First-principles data

Task: estimate the DFT-HSE06 result for YNiLiSi2 [I-4m2].
Answer: cell volume V 154.5 Å³, number of formula units Z 2 and volume per atom 15.45 Å³

Q: What does DFT-r2SCAN give for LiVF3 [R-3m]?
A: The cell volume (hexagonal axes) is 142.1 Å³ and the number of atoms in the cell is 15.

Task: estimate the DFT-r2SCAN result for SSeZr [P3m1, No. 156].
Answer: unit cell volume (Z = 1) 76.29 Å³

Task: estimate the DFT-r2SCAN result for AgC2Rb [P4/mmm, No. 123].
Answer: conventional cell volume (Z = 1) 107.1 Å³